First-principles data

Crystal & Space group & Method & Result \\
\hline
Hf₃Ta₂Ge₃ & P6₃/mcm & r2SCAN & imaginary dielectric function ε2 (interband only) at 3 eV 14; imaginary dielectric function ε2 (interband only) at 5 eV 11 \\
Y3Pd7Ge4 & C2/m & r2SCAN & imaginary dielectric function ε2 (interband only) at 3 eV 11; imaginary dielectric function ε2 (interband only) at 5 eV 6.0 \\
Ti3Fe2Be & P4/mmm & r2SCAN & imaginary dielectric function ε2 (interband only) at 0.5 eV 40; imaginary dielectric function ε2 (interband only) at 0.75 eV 33; imaginary dielectric function ε2 (interband only) at 1 eV 25; imaginary dielectric function ε2 (interband only) at 1.25 eV 24; imaginary dielectric function ε2 (interband only) at 1.5 eV 29; imaginary dielectric function ε2 (interband only) at 2 eV 34 \\
SrCaAs₂ & P6̄2m & r2SCAN+rVV10 & imaginary dielectric function ε2 (interband only) at 0.5 eV 0.00; imaginary dielectric function ε2 (interband only) at 0.75 eV 0.00; imaginary dielectric function ε2 (interband only) at 1 eV 0.00; imaginary dielectric function ε2 (interband only) at 1.25 eV 0.57; imaginary dielectric function ε2 (interband only) at 1.5 eV 0.36; imaginary dielectric function ε2 (interband only) at 2 eV 16 \\
YRh₂B & Cmcm & r2SCAN & imaginary dielectric function ε2 (interband only) at 3 eV 15; imaginary dielectric function ε2 (interband only) at 5 eV 7.9 \\
Co2Pd2AsP & P4mm & r2SCAN & imaginary dielectric function ε2 (interband only) at 3 eV 14; imaginary dielectric function ε2 (interband only) at 5 eV 7.6 \\
SrRu₂As₂ & I4/mmm & r2SCAN & imaginary dielectric function ε2 (interband only) at 0.5 eV 14; imaginary dielectric function ε2 (interband only) at 0.75 eV 13; imaginary dielectric function ε2 (interband only) at 1 eV 12; imaginary dielectric function ε2 (interband only) at 1.25 eV 13; imaginary dielectric function ε2 (interband only) at 1.5 eV 20; imaginary dielectric function ε2 (interband only) at 2 eV 14 \\
Pd₇BiSb₂ & I4/mmm & r2SCAN & imaginary dielectric function ε2 (interband only) at 3 eV 9.8; imaginary dielectric function ε2 (interband only) at 5 eV 6.0 \\
SrRhCu2 & R3m & r2SCAN & imaginary dielectric function ε2 (interband only) at 0.5 eV 19; imaginary dielectric function ε2 (interband only) at 0.75 eV 21; imaginary dielectric function ε2 (interband only) at 1 eV 18; imaginary dielectric function ε2 (interband only) at 1.25 eV 17; imaginary dielectric function ε2 (interband only) at 1.5 eV 16; imaginary dielectric function ε2 (interband only) at 2 eV 15 \\
VW2Al & Ama2 & r2SCAN & imaginary dielectric function ε2 (interband only) at 3 eV 24; imaginary dielectric function ε2 (interband only) at 5 eV 13 \\
Ir₂Zn₂Ga & P4/mbm & r2SCAN & imaginary dielectric function ε2 (interband only) at 3 eV 12; imaginary dielectric function ε2 (interband only) at 5 eV 9.1 \\
Zr6NiAl2 & P-62m & r2SCAN & imaginary dielectric function ε2 (interband only) at 0.5 eV 50; imaginary dielectric function ε2 (interband only) at 0.75 eV 36; imaginary dielectric function ε2 (interband only) at 1 eV 23; imaginary dielectric function ε2 (interband only) at 1.25 eV 22; imaginary dielectric function ε2 (interband only) at 1.5 eV 24; imaginary dielectric function ε2 (interband only) at 2 eV 25 \\
Nb3VRu2 & Cmmm & r2SCAN & imaginary dielectric function ε2 (interband only) at 3 eV 24; imaginary dielectric function ε2 (interband only) at 5 eV 17 \\
RuGa & C2/m & r2SCAN & imaginary dielectric function ε2 (interband only) at 3 eV 13; imaginary dielectric function ε2 (interband only) at 5 eV 9.2 \\
SrCaMgAg & F4̄3m & r2SCAN & imaginary dielectric function ε2 (interband only) at 0.5 eV 43; imaginary dielectric function ε2 (interband only) at 0.75 eV 9.2; imaginary dielectric function ε2 (interband only) at 1 eV 3.8; imaginary dielectric function ε2 (interband only) at 1.25 eV 2.6; imaginary dielectric function ε2 (interband only) at 1.5 eV 3.5; imaginary dielectric function ε2 (interband only) at 2 eV 7.2 \\
Ca₂IrB & R3m & r2SCAN+rVV10 & imaginary dielectric function ε2 (interband only) at 0.5 eV 82; imaginary dielectric function ε2 (interband only) at 0.75 eV 21; imaginary dielectric function ε2 (interband only) at 1 eV 10; imaginary dielectric function ε2 (interband only) at 1.25 eV 6.5; imaginary dielectric function ε2 (interband only) at 1.5 eV 5.7; imaginary dielectric function ε2 (interband only) at 2 eV 7.5 \\
CaSn₄ & Imma & r2SCAN & imaginary dielectric function ε2 (interband only) at 3 eV 10; imaginary dielectric function ε2 (interband only) at 5 eV 4.3 \\
Hf₂Ni₂Cu & P4/mbm & r2SCAN & imaginary dielectric function ε2 (interband only) at 3 eV 15; imaginary dielectric function ε2 (interband only) at 5 eV 8.9 \\
Ba₃AgGa₂ & Cmmm & r2SCAN & imaginary dielectric function ε2 (interband only) at 0.5 eV 35; imaginary dielectric function ε2 (interband only) at 0.75 eV 43; imaginary dielectric function ε2 (interband only) at 1 eV 42; imaginary dielectric function ε2 (interband only) at 1.25 eV 26; imaginary dielectric function ε2 (interband only) at 1.5 eV 16; imaginary dielectric function ε2 (interband only) at 2 eV 10 \\
Pt₂CuGe & P4/mmm & r2SCAN & imaginary dielectric function ε2 (interband only) at 3 eV 17; imaginary dielectric function ε2 (interband only) at 5 eV 8.6 \\
Pd₂CuIn₃ & P4/mmm & r2SCAN & imaginary dielectric function ε2 (interband only) at 3 eV 7.9; imaginary dielectric function ε2 (interband only) at 5 eV 7.4 \\
BaMg₂In₂ & P4/mmm & r2SCAN & imaginary dielectric function ε2 (interband only) at 0.5 eV 49; imaginary dielectric function ε2 (interband only) at 0.75 eV 39; imaginary dielectric function ε2 (interband only) at 1 eV 22; imaginary dielectric function ε2 (interband only) at 1.25 eV 24; imaginary dielectric function ε2 (interband only) at 1.5 eV 22; imaginary dielectric function ε2 (interband only) at 2 eV 12 \\
Ag₂AuAl & C2/m & r2SCAN & imaginary dielectric function ε2 (interband only) at 3 eV 7.3; imaginary dielectric function ε2 (interband only) at 5 eV 4.1 \\
ZrFe4Pd & F-43m & r2SCAN & imaginary dielectric function ε2 (interband only) at 0.5 eV 50; imaginary dielectric function ε2 (interband only) at 0.75 eV 56; imaginary dielectric function ε2 (interband only) at 1 eV 57; imaginary dielectric function ε2 (interband only) at 1.25 eV 45; imaginary dielectric function ε2 (interband only) at 1.5 eV 41; imaginary dielectric function ε2 (interband only) at 2 eV 27 \\
Y8SiTe4Se3 & R-3m & r2SCAN+rVV10 & imaginary dielectric function ε2 (interband only) at 0.5 eV 51; imaginary dielectric function ε2 (interband only) at 0.75 eV 18; imaginary dielectric function ε2 (interband only) at 1 eV 6.9; imaginary dielectric function ε2 (interband only) at 1.25 eV 8.2; imaginary dielectric function ε2 (interband only) at 1.5 eV 13; imaginary dielectric function ε2 (interband only) at 2 eV 6.4 \\
LaMg₄Cu & Pmma & r2SCAN & imaginary dielectric function ε2 (interband only) at 3 eV 7.2; imaginary dielectric function ε2 (interband only) at 5 eV 3.6 \\
CaMgPd2Al2 & P-3m1 & r2SCAN & imaginary dielectric function ε2 (interband only) at 0.5 eV 26; imaginary dielectric function ε2 (interband only) at 0.75 eV 28; imaginary dielectric function ε2 (interband only) at 1 eV 15; imaginary dielectric function ε2 (interband only) at 1.25 eV 9.9; imaginary dielectric function ε2 (interband only) at 1.5 eV 11; imaginary dielectric function ε2 (interband only) at 2 eV 11 \\
Ca₂PtZn₇ & P4̄m2 & r2SCAN & imaginary dielectric function ε2 (interband only) at 0.5 eV 126; imaginary dielectric function ε2 (interband only) at 0.75 eV 88; imaginary dielectric function ε2 (interband only) at 1 eV 39; imaginary dielectric function ε2 (interband only) at 1.25 eV 24; imaginary dielectric function ε2 (interband only) at 1.5 eV 20; imaginary dielectric function ε2 (interband only) at 2 eV 8.4 \\
Ag₂Au₄Zn & Cmmm & r2SCAN & imaginary dielectric function ε2 (interband only) at 3 eV 5.5; imaginary dielectric function ε2 (interband only) at 5 eV 4.2 \\
Nb₆AlTe & Pm3̄ & r2SCAN & imaginary dielectric function ε2 (interband only) at 0.5 eV 78; imaginary dielectric function ε2 (interband only) at 0.75 eV 67; imaginary dielectric function ε2 (interband only) at 1 eV 48; imaginary dielectric function ε2 (interband only) at 1.25 eV 50; imaginary dielectric function ε2 (interband only) at 1.5 eV 38; imaginary dielectric function ε2 (interband only) at 2 eV 27 \\
Ir4PdAl5 & P4/mmm & r2SCAN & imaginary dielectric function ε2 (interband only) at 0.5 eV 29; imaginary dielectric function ε2 (interband only) at 0.75 eV 24; imaginary dielectric function ε2 (interband only) at 1 eV 42; imaginary dielectric function ε2 (interband only) at 1.25 eV 32; imaginary dielectric function ε2 (interband only) at 1.5 eV 19; imaginary dielectric function ε2 (interband only) at 2 eV 12 \\
Mg2Ag3 & I4/mmm & r2SCAN & imaginary dielectric function ε2 (interband only) at 0.5 eV 71; imaginary dielectric function ε2 (interband only) at 0.75 eV 32; imaginary dielectric function ε2 (interband only) at 1 eV 13; imaginary dielectric function ε2 (interband only) at 1.25 eV 7.2; imaginary dielectric function ε2 (interband only) at 1.5 eV 5.3; imaginary dielectric function ε2 (interband only) at 2 eV 6.7 \\